MoS3 [Pbcn] by HISS (remark: doubtful: it relaxed to a cell whose proportions differ from the given one's by over 8%) -> unit cell volume (32 atoms) 813.0 Å³, volume per atom 25.41 Å³